DFT results

Compound; Symmetry; Case; Theory; Remark; Result
ordered Hf0.5Zr0.5O2; Pc, no. 7; Al on the Zr site adjacent to La on the Hf site, alloy in an ordered configuration; PBE0; the host may rearrange around Al_Zr–La_Hf(0); transition level above valence band (0/-2) 1.91 eV
La4Bi2O9; P1, no. 1; Cl on the O site, 1a site (0.17, 0.6, 0.58), most favorable growth conditions for the defect; r2SCAN with HSE06 band edges; -; formation energy with Fermi level in mid gap 0.04 eV